Computed values

crystal & symmetry & functional & L* value & CIELAB a* & CIELAB b* & colour coordinate C* (CIELAB) \\
\hline
HfFeNiAl & F-43m, no. 216 & r2SCAN meta-GGA & 73 & 2 & 6 & 6 \\